When Sc3Ga2Al3P8 (Cmm2) ((001) in-plane biaxial strain of -1.6%) is calculated with r2SCAN, the maximum distance from Al to its first-shell neighbors is 2.373 Å and the lattice strain Δd/d_0 of the (001) planes is 1.775 %.
When TaAlSi (P21/m) (+1.5% biaxial strain in the (010) plane) is calculated with r2SCAN, the maximum distance from Al to its first-shell neighbors is 3.220 Å and the lattice strain Δd/d_0 of the (010) planes is -1.298 %.
When InAlPSb (Pmm2) is calculated with r2SCAN, the maximum distance from Al to its first-shell neighbors is 2.640 Å.